Q: What does dielectric-dependent PBE0 give for amorphous Lu0.6P0.4O1.9 on 4H-SiC (remark: a learned potential made the glass)?
A: The computed insulator gap is 7.53 eV.

Q: What does dielectric-dependent PBE0 give for amorphous Si0.7Al0.3O0.74N0.74 on monolayer MoS2 (remark: a learned potential made the glass; this method failed its lab check)?
A: The computed insulator gap is 5.961 eV.

Q: What does dielectric-dependent PBE0 give for an a-HfO1.22N0.52/gallium nitride gate stack (remark: a learned potential made the glass)?
A: The computed insulator gap is 4.31 eV.

Q: What does dielectric-dependent PBE0 give for amorphous Ho2O3 on 4H-SiC (remark: a learned potential made the glass; 4f levels left out)?
A: The computed insulator gap is 5.244 eV.

Task: estimate the dielectric-dependent PBE0 result for an a-Hf0.7Ge0.3O2/gallium nitride gate stack (remark: a learned potential made the glass).
Answer: computed insulator gap 6.057 eV

Task: estimate the dielectric-dependent PBE0 result for an a-Be0.8Al0.2O1.1/InGaAs2 gate stack (remark: a learned potential made the glass; this method failed its lab check).
Answer: computed insulator gap 8.001 eV